First-principles data

We ran DD-RSH-CAM on YVO4 (I41/amd) (+2% biaxial strain in the (100) plane) and found that its calculated band gap is 6.05 eV. Experimentally, unstrained YVO4 (I41/amd) has a band gap of 3.8 eV.
We ran r2SCAN on TiCu2P2 (P-3m1) and found that its calculated band gap is 0.00 eV.
We ran r2SCAN on AlGe₄La₂Pt₃ (#115) and found that its electrons per atom (filled shells, Al 3p) is 2.0, its band centre from the Fermi level (filled shells, Al 3p) is -4.46 eV, its electrons per atom (filled shells, Ge 4s) is 1.4, its band centre from the Fermi level (filled shells, Ge 4s) is -9.16 eV, its electrons per atom (filled shells, Ge 4p) is 2.8 and its band centre from the Fermi level (filled shells, Ge 4p) is -3.74 eV.
When AlInS₂Se (#9) is calculated with HSE06 (remark: doubtful: it includes the strain energy of another functional's geometry), the energy of mixing from In2S2Se and Al2S2Se in the I41md structure is -4.331 meV/atom.
We ran r²SCAN+rVV10 on 1L-WS₂ in contact with Ir(110) and found that its unrelaxed work of separation is 1.72 J/m², its spacing is 2.18 Å and its work function of the contact is 4.89 eV.
We ran HSE06 on ThCuIn (F-43m) and found that its calculated band gap with spin-orbit coupling is 0.00 eV.
When AuCo₂La (#160) is calculated with HSE06 (remark: doubtful: it relaxed to a cell whose proportions differ from the given one's by over 8%; without LO-TO splitting), the highest zone-center phonon frequency is 213 cm⁻¹.
We ran HSE06 with spin–orbit coupling on the In₀.₆₂₅Al₀.₃₇₅As₀.₉₃₇₅P₀.₀₆₂₅/InP heterojunction on a (001) InP substrate and found that its electron barrier from the first layer into the second is -0.071 eV, its hole barrier from the first layer into the second is 0.256 eV, its calculated first layer's gap is 1.199 eV and its calculated second layer's gap is 1.384 eV.
We ran r2SCAN on La6CoRh2Pd (R3) and found that its plasma frequency is 2.22 eV, its rms Fermi velocity is 2.64 ×10⁵ m/s, its resistivity times mean free path is 28.6 ×10⁻¹⁶ Ω m², its lowest plasma frequency is 2.14 eV, its highest plasma frequency is 2.38 eV and its resistivity times mean free path along best axis is 25.7 ×10⁻¹⁶ Ω m².
We ran r²SCAN+rVV10 on the (100) surface of BaAl2Se4 (P4/nbm) (ending in 2 Se over BaAl2, from the bulk band edges) and found that its surface ionization energy is 6.37 eV.
When Cs4HgAs2 (R-3m) is calculated with r²SCAN+rVV10, the elastic constant (C11) is 22.9 GPa, the elastic constant (C12) is 10.8 GPa, the elastic constant (C13) is 7.4 GPa, the elastic constant (C33) is 30.8 GPa, the elastic constant (C44) is 3.7 GPa and the elastic constant (C14) is -0.7 GPa.
We ran r²SCAN+rVV10 with HSE06 band edges on Sb on Ge's site in cristobalite-like GeSe2 (I-42d) and found that its transition level above valence band (+1/0) is 1.04 eV, its transition level below conduction band (+1/0) is 1.33 eV, its transition level above valence band (0/-1) is 1.10 eV and its transition level below conduction band (0/-1) is 1.27 eV.
When In₅P₄Sb (#119) (-3% (001) biaxial strain) is calculated with r2SCAN, the volume is 26.7 Å³ per atom.
We ran r2SCAN on Ga₃InPSb₃ (#38) (-3% (100) biaxial strain) and found that its longest distance from Sb to its first shell of neighbours is 2.761 Å and its strain normal to the (100) plane is 1.949 %.
When Cu₂Ga₂HfZr (#187) (ordering with P6̄m2 symmetry, 25% of pairs unlike) is calculated with r2SCAN, the formation energy is -0.47 eV per atom.
When GeMnO₅Sn (#15) is calculated with r²SCAN+U, the gap slope with pressure is -23.6 meV/GPa, the calculated gap slope with log volume is 2.17 eV, the log moment slope with log volume is 0.04 and the hydrostatic bulk modulus is 91.8 GPa.
When Ga₄Sc₂Ti₃ (#14) is calculated with r2SCAN (remark: metallic, and in good metals electrons carry most of the heat), the bulk over shear modulus is 1.72, the longitudinal sound speed is 5.90 km/s, the transverse sound speed is 3.37 km/s, the mean sound speed is 3.75 km/s, the Debye temperature is 427 K and the minimum lattice thermal conductivity is 1.0 W/(m K).
We ran r²SCAN+U on BiFeO₃ (#6) and found that its net magnetic moment is 0.00 μB per atom. As measured, BiFeO3 (perovskite) has a saturation moment per atom of 0.01 μB (in a saturating field, 5 K, weak ferromagnetism of canted antiferromagnet, epitaxial film, SQUID magnetometry).
We ran r²SCAN+rVV10 on YZn(111) [Pm3̄m] covered by Cu(111) [Fm3̄m] and found that its work of separation is 2.93 J/m², its shortest distance across is 2.44 Å and its contact potential is 1.15 eV.
We ran r²SCAN+rVV10 on MoSe₄Sn (#12) (remark: doubtful: two programs disagree under rev-vdW-DF2) and found that its lattice constant b is 3.583 Å and its lattice constant c is 6.751 Å.
When C₄H₇GaO₈ (#72) is calculated with r²SCAN+rVV10, the mean electron effective mass is 5.90 electron masses.
When GeNi₂Se₄ (#62) is calculated with r2SCAN, the field gradient Vzz (Ge) is -1.23 ×10²¹ V/m², the field gradient's asymmetry (Ge) is 0.18, the quadrupole coupling size (Ge) is 5.81 MHz and the highest NQR line (Ge) is 0.966 MHz.
When AgO₆VW (#163) is calculated with r2SCAN, the bulk modulus is 91 GPa.
When HKO₈P₂Zn₂ (#2) is calculated with HSE06, the electronic permittivity is 2.30, the refractive index is 1.52, the birefringence is 0.026, the reflectance below the gap is 0.042 and the electronic polarisability is 14.4 Å³ per formula unit.
When ScZrRu2 (Fm-3m) is calculated with r²SCAN with the coupling to phonons, the Sommerfeld coefficient γ in r2SCAN, with any correction for spin-orbit coupling is 4.18 mJ/(mol K²).
When Ba₂Mg₃Sr₂ (#166) is calculated with r2SCAN, the width of hyperbolic range is 0.00 eV and the mean interband ε2 from 800 to 2500 nm is 30.
When Al on the Mg site in CdMgSe₄Zn₂ (#121) (in the growth environment that most promotes this defect) is calculated with r²SCAN+rVV10 with HSE06 band edges, the formation energy with Fermi level in mid gap is -0.44 eV.
We ran TM on TaN (P-62m) (+1.6% biaxial strain in the (0001) plane, other dimensions held) and found that its density of states within about 0.2 eV of the Fermi level is 0.097 states/eV per atom, its energy relative to the unstrained cell is 13.21 meV/atom and its mean in-plane stress, positive in tension is 11.55 GPa.
When crystalline MoZr on amorphous ZrO2 is calculated with r²SCAN with HSE06 band edges (remark: a learned potential made the glass; doubtful), the hole barrier is 4.172 eV.
We ran PBEsol on rutile SnO2 (P42/mnm) (-3% uniaxial strain along [001], other dimensions held) and found that its lowest optical phonon at the zone centre (negative if imaginary) is 69.83 cm⁻¹.
When HfPtSb (#216) is calculated with r²SCAN+rVV10, the formation energy is -0.72 eV per atom.
We ran r2SCAN on Pd₇Sb₂SnTe₂ (#139) and found that its field gradient Vzz (Te) is -14.0 ×10²¹ V/m² and its field gradient's asymmetry (Te) is 0.00.